DFT results

r2SCAN+rVV10 gives CeSe2S (space group P21/m) (at T = 300 K) a lattice contribution to the thermal conductivity parallel to a of 2.7 W/m-K, a κ_lat (b axis) of 2.8 W/m-K and a c-axis phonon thermal conductivity kph of 0.68 W/m-K.